DFT results

Formula; Space group; Case; experiment; Theory; Remark; Result
rock-salt lanthanum monoantimonide; -; -; -; r2SCAN+rVV10; -; "ratio of absorption cross-section to particle volume for a small sphere suspended in water at wavelengths of 400 to 700 nm 11 μm²/μm³; ratio of absorption cross-section to particle volume for a small sphere suspended in water at wavelengths of 700 to 1350 nm 4.9 μm²/μm³"
Cu2CdSnTe4; I-42m; +2.25% uniaxial strain along [100]; -; GAM; -; minimum optical phonon frequency ω_min at the Γ point (imaginary modes negative) 43.35 cm^-1
cubic Rb4PbNp3O12; Im-3m; -; -; r2SCAN+U; -; "dNN(Np–O) 1.91 angstrom; dNN(Pb–O) 2.45 angstrom; dNN(Rb–O) 3.09 angstrom"
orthorhombic VPdPt; Imm2; -; -; r2SCAN+SOC; -; mL(Pd) with spins along the c direction 0.005 μ_B
rhombohedral Rh4Ga3Ge; R3; -; -; PBEsol; -; electronic density of states near the Fermi level (within about 0.2 eV) 0.555 states/eV per atom
trigonal CaCdSnCl6; P-31c; -; -; r2SCAN+rVV10; -; "Sn-site Vzz 0.49 ×10²¹ V/m²; EFG asymmetry parameter η at the Sn site 0.00; Cl-site Vzz 8.34 ×10²¹ V/m²; EFG asymmetry parameter η at the Cl site 0.87; magnitude of the Cl quadrupole coupling constant 16.5 MHz; highest zero-field quadrupole resonance frequency of the Cl nuclei 9.21 MHz"
ScAg8Al4; I4/mmm; -; -; r2SCAN; -; "ε1 at 633 nm -5.7; absorptive part ε2 of the complex permittivity for 633 nm light 15"
YAlTeO6; P-31c; -; -; r2SCAN; -; "per-axis rms displacement of Y atoms from equilibrium at 298 K 0.067 angstrom; per-axis rms displacement of Al atoms from equilibrium at 298 K 0.063 angstrom; per-axis rms displacement of Te atoms from equilibrium at 298 K 0.053 angstrom; per-axis rms displacement of O atoms from equilibrium at 298 K 0.073 angstrom"
tetragonal HfPtCu2; P4/mmm; -; -; r2SCAN; -; minimum optical phonon frequency ω_min at the Γ point (imaginary modes negative) 82.78 cm^-1
orthorhombic yttrium(III) fluoride; -; H_i migration, q=-1; -; r2SCAN; this method missed its lab check; ΔEm for three-dimensional migration 0.44 eV
β-gallium sesquioxide; -; Hf–O complex (Hf_Ga–O_i); -; r2SCAN; -; "E_bind (isolated defects minus complex) for Hf_Ga^• + O_i^• -> (Hf_Ga–O_i)^•• -0.13 eV; E_bind (isolated defects minus complex) for Hf_Ga^• + O_i^× -> (Hf_Ga–O_i)^• 0.49 eV; E_bind (isolated defects minus complex) for Hf_Ga^• + O_i′′ -> (Hf_Ga–O_i)′ 2.10 eV"
tetragonal Zr3CoZn2; P4/mmm; -; -; PET-OMat-S (machine-learned potential); not the ground state; cell volume per atom 17.8 Å³ per atom
tetragonal SnO2 (100) covered by rhombohedral MgPdF6 (01-12); -; -; -; r2SCAN+rVV10; -; "W_sep 0.635 J/m^2; minimum interfacial distance 2.09 angstrom; dipole potential step across the interface 0.159 eV"
monoclinic Tl2HfSe3; P21/m; -; -; r2SCAN+rVV10; -; "per-axis rms displacement of Tl atoms from equilibrium at 298 K 0.162 angstrom; per-axis rms displacement of Hf atoms from equilibrium at 298 K 0.102 angstrom; per-axis rms displacement of Se atoms from equilibrium at 298 K 0.111 angstrom"
triclinic Cs3Mo4O4(PO4)3; P1; -; -; r2SCAN+U; -; "number of electrons in occupied 2p states per O atom 5.0; centre of gravity of the occupied O 2p states with respect to the top of the valence band -4.37 eV"
orthorhombic Ba2Zn2Sn3; Cmcm; -; -; r2SCAN; -; "Zn-site Vzz -2.60 ×10²¹ V/m²; EFG asymmetry parameter η at the Zn site 0.60; magnitude of the Zn quadrupole coupling constant 7.66 MHz; highest zero-field quadrupole resonance frequency of the Zn nuclei 2.17 MHz"
hexagonal Ti4InC2S; P-6m2; -; -; r2SCAN; -; cell volume per atom 13.8 Å³ per atom
cubic CaMgSn; F-43m; -; -; r2SCAN; -; calculated band-gap energy 0.86 eV
tetragonal Sc2MgRh4Ga; P4/mmm; -; -; r2SCAN; -; "mean Bader basin volume V_Bader of Sc 9.6 Å³; mean Bader basin volume V_Bader of Mg 5.2 Å³; mean Bader basin volume V_Bader of Rh 21.1 Å³; mean Bader basin volume V_Bader of Ga 12.9 Å³"
monoclinic NaZn(SO4)F; C2/c; -; -; r2SCAN; -; splitting of the top two valence bands 0.00 eV
chalcopyrite silver gallium disulfide; I-42d; r²SCAN-relaxed geometry; band gap = 2.6 eV; DD-r2SCANH with spin-orbit coupling; -; calculated band-gap energy 2.61 eV
trigonal K2Mg2Si2O7; P-31m; -; -; Boltzmann equation in r2SCAN; -; "coherence fraction κC/(κP + κC) at room temperature from r2SCAN BTE calculations 6.46 %; κL anisotropy (max/min) at room temperature from the r²SCAN phonon BTE 1.48; smallest eigenvalue of the κL tensor at room temperature (r2SCAN-BTE) 6.01 W m-1 K-1; mean relative phonon linewidth at room temperature (BTE, r2SCAN) 1.56 %; mean κ_lat at room temperature obtained by solving the phonon Boltzmann equation with r2SCAN force constants 6.97 W m-1 K-1"
tetragonal NaGdBi; I4/mmm; -; -; r2SCAN+rVV10; the magnetic order is undecided; net magnetic moment μ 2.64 μB/atom
triclinic Se2S; P1; -; -; HSE06+D3; -; calculated band-gap energy 2.41 eV
tetragonal Mg7NiO8; P4/mmm; -; -; r2SCAN; -; "calculated width of the largest electronic gap close to EF 1.272 eV; calculated gap between the highest occupied and lowest unoccupied levels 1.272 eV"
tetragonal LaNiAl3; I-4m2; lattice parameters set to LaNiGa3 values; -; r2SCAN; without LO-TO splitting; highest phonon wavenumber at q = 0 (without LO–TO splitting) 427 cm^-1
cubic Cs2NaInH6; Fm-3m; -; -; r2SCAN; -; bulk elastic modulus 24 GPa
trigonal Mg2SnF6; P-31m; at 300 kelvin; -; r2SCAN; -; "κL,a 2.5 W m-1 K-1; b-direction phonon thermal conductivity kph 2.5 W m-1 K-1; lattice thermal conductivity along the c axis 1.9 W m-1 K-1"
SbP4O12; C2/c; -; -; HSE06; -; "calculated Eg^dir 1.26 eV; calculated band gap including spin-orbit coupling 1.23 eV"
rhombohedral nickel titanium trioxide; R3c; at 300 kelvin; -; r2SCAN+U; -; "frequency ω at which the normalized cumulative κL of 100 nm grains reaches 50% 126 cm^-1; frequency ω at which the normalized cumulative κL of 100 nm grains reaches 90% 264 cm^-1"
monoclinic Ag2CdSiTe3Se; Cm; -; -; r2SCAN+rVV10; -; calculated band-gap energy 0.68 eV
YAuSb; P63/mmc; -; -; r2SCAN; -; "color coordinate L* 77; CIELAB red-green coordinate a* -1; color parameter b* 1; CIELAB chroma C* 1"